Task: estimate the DFT-r2SCAN result for Cs2Pa3UO12 in R-3m.
Answer: theoretical band gap including spin-orbit coupling 0.00 eV

Task: estimate the r2SCAN+rVV10 with HSE06 band edges result for a VNi3(101) [I4/mmm] contact on BiS2(10-1) [C2/m] (remark: this method failed a lab check: a barrier's change between two metals on one substrate).
Answer: hole Schottky barrier 0.58 eV